Crystal & Space group & Theory & Result \\
\hline
HfMoN & P4/nmm, #129 & PBEsol+DMFT at 600 K, paramagnetic & mass enhancement by DMFT 1.06; electronic heat capacity coefficient γ by DMFT, per formula unit 2.5 mJ/(mol K²); instantaneous local moment by DMFT 1.722 μB; lasting local moment by DMFT 0.08 μB; paramagnet's gap by DMFT 0.0 eV \\
Sr$_{3}$IrN$_{3}$ & P6$_{3}$/m, #176 & r2SCAN+DMFT at 600 K, paramagnetic & mass enhancement by DMFT 1.03; electronic heat capacity coefficient γ by DMFT, per formula unit 5.9 mJ/(mol K²); instantaneous local moment by DMFT 1.272 μB; lasting local moment by DMFT 0.05 μB; paramagnet's gap by DMFT 0.0 eV \\
Co4Ni8Zn3Ga & P4/mmm & PBEsol+DMFT at 600 K with a fixed double counting, paramagnetic & mass enhancement by DMFT 2.60; electronic heat capacity coefficient γ by DMFT, per formula unit 228.3 mJ/(mol K²); largest instantaneous local moment along one axis by DMFT 1.73 μB; paramagnet's largest lasting local moment along one axis by DMFT 1.20 μB \\
pyrochlore bismuth ruthenium oxide & - & PBEsol+DMFT at 600 K, paramagnetic & mass enhancement by DMFT 2.25; electronic heat capacity coefficient γ by DMFT, per formula unit 20.5 mJ/(mol K²); largest instantaneous local moment along one axis by DMFT 1.79 μB; paramagnet's largest lasting local moment along one axis by DMFT 1.00 μB; paramagnet's gap by DMFT 0.0 eV \\